Simulation summary

As measured, ZnSe (F-43m) has a formation enthalpy of -38 kcal/mol, or -0.824 eV/atom (298 K). PET-OMat-S (machine-learned potential) predicts that ZnSe (zinc monoselenide) [No. 194] has a ΔEf of -0.39 eV per atom. r2SCAN+rVV10 gives Li₅Al₆H₂F₂ [No. 166] a ΔEf of -0.97 eV per atom. r2SCAN meta-GGA predicts that VMo₂C₂ [No. 166] has a ΔEf of -0.25 eV per atom. DFT (PBE) predicts that SmRh₅ [No. 216] has a ΔEf of -0.13 eV per atom. r2SCAN meta-GGA gives TaH₂ (tantalum dihydride) [No. 225] a ΔEf of -0.11 eV per atom. r2SCAN meta-GGA gives K₃GeClF₆ [No. 186] a ΔEf of -2.82 eV per atom. r2SCAN meta-GGA predicts that Sr2Eu2Sb2O [I4/mmm] has a ΔEf of -1.84 eV per atom. r2SCAN meta-GGA gives TaNi₆Ga [No. 123] a ΔEf of -0.34 eV per atom. DFT (PBEsol) gives CaRuGe [No. 129] a ΔEf of -0.55 eV per atom. r2SCAN+U gives LiFeCr₂O₈ [No. 81] a ΔEf of -1.71 eV per atom. r2SCAN+D4 gives Mo2PoO8 [P-3m1] a ΔEf of -1.80 eV per atom. As measured, SiC (P63mc) has a formation enthalpy of -65.2 kJ/mol (6H, 298 K). DFT-LDA gives 6H-carborundum (relaxed from P63mc) (remark: doubtful: it includes the strain energy of another functional's geometry) a ΔEf of -0.30 eV per atom.